DFT results

compound	symmetry	case	theory	volume [Å³/atom]
orthorhombic CoTa	Pmma, no. 51	-	EAM (force field)	14
orthorhombic PtSn3Ta2	Cmmm, no. 65	-	DFT (r2SCAN)	23
Cu2Cd0.375Zn0.625GeS4	Pmn2_1, no. 31	configurationally random alloy	DFT (r2SCAN)	19
orthorhombic BiInTe	Pnma, no. 62	-	DFT-PBEsol	33